Within SCAN, hexagonal Ti4ZnInC2 (No. 187) is found to have a conventional cell volume of 113.7 Å³, a number of formula units Z of 1 and a volume per atom of 14.21 Å³.
triclinic BiNiReO6 (No. 2) was studied in r2SCAN+U, where its conventional cell volume (Z = 2) equals 275.8 Å³ and its volume per atom equals 15.32 Å³.
triclinic Mo4W5Ir3Pt3Al9 (No. 1) was studied in DFT (PBEsol), where its conventional cell volume (24 atoms) equals 358.7 Å³.
Within DFT (PBE), hexagonal ZrVN2 (No. 187) is found to have a conventional cell volume of 41.45 Å³, a number of atoms in the cell of 4 and a volume per atom of 10.36 Å³.
Within PET-OMat-S (machine-learned potential), orthorhombic Cu2Pt (No. 71) is found to have a conventional cell volume of 79.32 Å³ and a number of atoms in the cell of 6.
rhombohedral BaSr2In4O9 (No. 155) was studied in MACE-MPA-0+D3(BJ) (machine-learned potential), where its conventional cell volume (hexagonal axes) equals 729.7 Å³, its number of formula units Z equals 3 and its volume per atom equals 15.20 Å³.
cubic KIn3 (No. 225) was studied in MACE-MPA-0 (machine-learned potential), where its conventional cell volume (Z = 4) equals 480.3 Å³ and its volume per atom equals 30.02 Å³.
Within DFT (r2SCAN), orthorhombic VTiAs2 (No. 26) is found to have a conventional cell volume (Z = 2) of 131.1 Å³ and a volume per atom of 16.38 Å³.
rhombohedral HgCdSTe (No. 160) was studied in DFT (r2SCAN), where its conventional cell volume (hexagonal axes) equals 728.8 Å³, its number of formula units Z equals 6 and its volume per atom equals 30.37 Å³.
Within DFT (r2SCAN), Sc3TaN4 (Cmmm) is found to have a conventional cell volume (Z = 2) of 176.3 Å³ and a volume per atom of 11.02 Å³.
trigonal Sc5RuN6 (No. 164) was studied in DFT (PBE), where its conventional cell volume equals 133.7 Å³ and its number of formula units Z equals 1.
Within BEEF-vdW, tetragonal Cs2ThIBr5 (No. 107) is found to have a conventional cell volume (18 atoms) of 822.5 Å³.
Within PET-OMat-S (machine-learned potential), monoclinic CaPb2MoO6 (No. 12) is found to have a conventional cell volume of 291.8 Å³, a number of atoms in the cell of 20 and a volume per atom of 14.59 Å³.
Within DFT (r2SCAN), orthorhombic EuCdGeS4 (No. 40) is found to have a conventional cell volume of 674.0 Å³ and a number of formula units Z of 4.
Within optPBE-vdW, tetragonal AgGa3As2Te2 (No. 115) is found to have a conventional cell volume of 223.6 Å³, a number of atoms in the cell of 8 and a volume per atom of 27.95 Å³.
indium(III) arsenide was studied in DFT-LDA, where its conventional cell volume (8 atoms) equals 222.8 Å³.
trigonal Pt2Au (No. 164) was studied in HSE12, where its conventional cell volume (3 atoms) equals 47.46 Å³ and its volume per atom equals 15.82 Å³.
L10 MnIr (No. 123) was studied in DFT (r2SCAN), where its conventional cell volume equals 27.12 Å³ and its number of formula units Z equals 1.
Within DFT (r2SCAN), hexagonal YbMgSn (No. 189) is found to have a conventional cell volume (Z = 3) of 232.2 Å³.
Within rVV10, CsVOBr3Cl (P1) is found to have a conventional cell volume of 201.0 Å³ and a number of atoms in the cell of 7.
Within DFT (PBEsol), orthorhombic BeZnCd2SeTe3 (No. 38) is found to have a conventional cell volume (Z = 2) of 444.5 Å³.
Within DFT (r2SCAN), tetragonal Hf2NiPtCu2Al2 (No. 115) is found to have a conventional cell volume of 119.2 Å³ and a number of formula units Z of 1.
orthorhombic U2CoPtSn (No. 26) was studied in SevenNet-0 (machine-learned potential) (remark: doubtful: it relaxed to a cell whose proportions differ from the given one's by over 8%), where its conventional cell volume equals 195.1 Å³, its number of formula units Z equals 2 and its volume per atom equals 19.51 Å³.
Within DFT (PBE), orthorhombic ordered Ti0.5Hf0.5O2 (No. 31) is found to have a conventional cell volume (12 atoms) of 228.0 Å³.